Pu3CeLi4S8 (R-3m) / DFT-r2SCAN / Ce 5d orbital occupancy per atom 1.8 / Ce 4f orbital occupancy per atom 1.2 / barycentre of the filled part of the Ce 4f band referenced to the valence band edge Ev -0.35 eV / Pu 6d orbital occupancy per atom 2.0 / Pu 5f orbital occupancy per atom 5.3 / barycentre of the filled part of the Pu 5f band referenced to the valence band edge Ev -1.09 eV
Sc3PS2 (Immm) / DFT-PBEsol / lowest zone-centre optic mode frequency (negative when imaginary) 144.3 1/cm
VCdAg2Te4 (I-42m), ε_[001] = -0.5%, uniaxial / DFT-PBEsol / lowest zone-centre optic mode frequency (negative when imaginary) 29.82 1/cm
C24H16Cu4N30 (P-1) / DFT-HSE06 / largest sphere-integrated Cu moment magnitude 0.70 μ_B
Ir7Fe (Fm-3m), external pressure of 5 GPa / HISS (remark: not the ground state) / spin polarization near the Fermi level 4.40 % / maximum atom-resolved spin moment 3.786 μ_B
Sn2Au5Cu5 (P2_1), superlattice period 2 + 2 / DFT-PBEsol / volume per atom 15.6 Å³/atom
Rh2PrP2 (P4/nmm) / DFT-r2SCAN / average Bader volume of Pr 18.4 Å3 / average Bader volume of Rh 16.8 Å3 / average Bader volume of P 15.7 Å3
Fe6BaK2O11 (P4bm) / r²SCAN+U, by a search for non-collinear orders / net magnetic moment (non-collinear calculation) 0.00 μB per formula unit